{"compound": "TiWRe2", "space_group": "R-3m", "method": "GGA-PBEsol", "net magnetic moment [μB per formula unit]": 0.00}
{"compound": "BaV8O16", "space_group": "P-1", "method": "r2SCAN+U", "remark": "the magnetic order is undecided", "net magnetic moment [μB per formula unit]": 10.0}
{"compound": "Sc2OsGa", "space_group": "Fm-3m", "method": "r2SCAN meta-GGA", "net magnetic moment [μB per formula unit]": 0.00}
{"compound": "Ba2GdNbO6", "space_group": "I4/m", "method": "r2SCAN0", "net magnetic moment [μB per formula unit]": 7.0}
{"compound": "CsAuTeO5", "space_group": "C2/m", "method": "r2SCAN meta-GGA", "net magnetic moment [μB per formula unit]": 0.00}
{"compound": "MnPtPdNi5", "space_group": "Pmmm", "method": "GGA-PBEsol", "remark": "another spin order may be lower", "net magnetic moment [μB per formula unit]": 6.67}
{"compound": "half-Heusler LiZnSb", "method": "r2SCAN meta-GGA", "net magnetic moment [μB per formula unit]": 0.00}
{"compound": "NiIrO4", "space_group": "Cmmm", "method": "r2SCAN meta-GGA", "net magnetic moment [μB per formula unit]": 0.00}
{"compound": "WTiO4", "space_group": "P-4m2", "method": "r2SCAN meta-GGA", "net magnetic moment [μB per formula unit]": 0.31}
{"compound": "CoFe", "space_group": "P-6m2", "method": "PW91", "remark": "not the ground state", "net magnetic moment [μB per formula unit]": 3.93}
{"compound": "BiPaMoO6", "space_group": "P-31c", "method": "r2SCAN meta-GGA", "net magnetic moment [μB per formula unit]": 0.00}
{"compound": "Pt5Mn", "space_group": "P4/mmm", "method": "LDA (VWN)", "remark": "not the ground state", "net magnetic moment [μB per formula unit]": 3.70}